Simulation summary

Crystal; Space group; System; Method; Remark; Result
Heusler Cu2TiIn(110) surface; Fm-3m, #225; Cu2TiIn-terminated, with Cu2TiIn beneath; r2SCAN; -; "change in distance of the outermost Cu atoms from the slab midplane on relaxation -0.04 Å; change in distance of the outermost Ti atoms from the slab midplane on relaxation -0.11 Å; change in distance of the outermost In atoms from the slab midplane on relaxation 0.24 Å"
YMgPt4; F-43m, #216; -; r2SCAN; -; "λ at the reflectance dip 600 nm; reflectivity at the dip 52 %"
K2MoI2Cl4; C2/m, #12; -; r2SCAN+U+rVV10; -; effective mass of electrons 3.20 m_0
Ta2Te3; C2/m; -; vdW-DF3-opt2; -; formation energy per atom -0.34 eV per atom
Mn11Pd21; P4/mmm, #123; for T = 600 K; r2SCAN; "metallic, and in good metals electrons carry most of the heat; the lattice part leaves out scattering by electrons, so may be too high"; "a-axis lattice thermal conductivity of a single 100 nm grain 1.9 W/m-K; b-axis lattice thermal conductivity of a single 100 nm grain 1.9 W/m-K; intragranular κ_lat along the c axis (grain size 100 nm) 2.1 W/m-K"
BaBeS2; Ama2, #40; -; r2SCAN; -; "electron density-of-states effective mass 2.5 m_0; conduction band effective density of states Nc at 300 K 9.7e+19 cm^-3; E_CB2 − E_CB1 0.15 eV; effective mass of a hole (m*h) 1.0 m_0; valence-band density-of-states effective mass 2.4 m_0; valence-band effective DOS at 300 K 9.4e+19 cm^-3"
Co2VIn; P4/mmm, #123; -; r2SCAN + spin-orbit coupling; -; "Co orbital magnetic moment (spin quantization axis along c) 0.047 μ_B; V orbital magnetic moment (spin quantization axis along c) -0.003 μ_B; μ_orb of Co (spins ∥ a) 0.048 μ_B; μ_orb of V (spins ∥ a) -0.006 μ_B"
RbIn3I4; Cmmm; -; PBEsol; -; volume per atom 41.8 Å3/atom
Rb4AcPa3O12; Im-3m, #229; -; r2SCAN; -; "ε2^inter(0.5 eV) 5.4; ε2^inter(0.75 eV) 0.62; ε2^inter(1 eV) 0.17; ε2^inter(1.25 eV) 0.48; ε2^inter(1.5 eV) 0.85; ε2^inter(2 eV) 0.61"
NiAlSi(201) surface; Cmce, #64; non-spin-polarized; r2SCAN; -; γ_surf 1.56 J m⁻²
CeY3N4; P2/c, #13; -; HSE06; -; magnitude of the largest Ce magnetic moment within atomic spheres 0.77 μ_B
Y2CuGa; Fm-3m, #225; -; r2SCAN; -; "electron occupation of the 4p subshell per gallium atom 2.7; DOS-weighted average of E − EF over occupied Ga 4p states -1.85 eV"
Li4Ce3PaSe8; R-3m, #166; -; r2SCAN; -; "cohesive energy 4.61 eV per atom; calculated density 5.42 g/cc; formation enthalpy with spin-orbit coupling -1.804 eV per atom"
Pd2VAl; P4/mmm, #123; -; r2SCAN; -; "minimum palladium–aluminum bond distance d_min 2.59 Å; minimum palladium–vanadium bond distance d_min 2.81 Å"
Zr5AlPb3; P63/mcm, #193; -; r2SCAN; -; "calculated density 9.15 g/cc; ΔE vs. competing phases -26 meV atom⁻¹; cohesive energy 4.95 eV per atom; D(EF) 0.63 per eV per atom"
ordered ZnTe0.25Se0.75; P-43m, #215; -; r2SCAN; -; "explicit (electron-phonon) part of the temperature derivative of the energy gap at 300 K -0.32 meV/K; band gap ZPR at fixed lattice parameters -54 meV; electron-phonon renormalization of the band gap at 300 K (fixed lattice) -125 meV"
YAg5Al7; Imm2; -; r2SCAN; -; "mean Bader atomic volume of yttrium 17.0 Å^3; mean Bader atomic volume of silver 22.2 Å^3; mean Bader atomic volume of aluminum 14.2 Å^3"
Mo3IrRhAl3; P3m1, #156; -; PBEsol; -; incompressibility 205 GPa
Mg6Si2N; Fm-3m, #225; Sn incorporated on the Mg sublattice, 1/48 substitution; r2SCAN; -; "a 8.468 Å; mean separation between the doped site and its nearest neighbour (NN) 2.239 Å; ΔV/V (per-atom volumes) 0.218 %"
SrH2CdO2Cl2; P3m1, #156; -; MACE-MPA-0 (machine-learned potential); -; lowest zone-center optical phonon frequency (negative if imaginary) 27.77 cm-1
La2CrO2Se2; P-1, #2; -; r2SCAN; -; "abs(CQ) for Cr 7.80 MHz; highest Cr NQR frequency 3.95 MHz; electric field gradient Vzz at O 2.46 ×10²¹ V/m²; electric field gradient asymmetry η at the oxygen nucleus 0.38; abs(CQ) for O 1.52 MHz; highest O NQR frequency 0.445 MHz"
NaSc(BH4)4; Cmcm; -; r2SCAN; has imaginary modes; "high-frequency dielectric constant 2.50; RI 1.58; optical anisotropy Δn 0.010; reflectance R (hν < Eg) 0.051; electronic contribution to the polarizability 17.0 Å³ per formula unit; highest longitudinal-optic (LO) polar mode frequency 2597 cm-1"
strontium tellurate; C2/c, #15; -; r2SCAN; -; "E above hull 80 meV atom⁻¹; cohesive energy 4.45 eV per atom; calculated density 5.39 g/cc; formation enthalpy with spin-orbit coupling -1.871 eV per atom"
Mn2Ir; Pnma, #62; -; r2SCAN; metallic, and in good metals electrons carry most of the heat; "Pugh's ductility index (B/G) 1.55; longitudinal sound velocity vL 4.93 km s⁻¹; speed of sound (transverse waves) 2.90 km s⁻¹; average elastic wave velocity vm 3.22 km s⁻¹; Debye temperature TD 399 K; κph,min 1.0 W/m-K"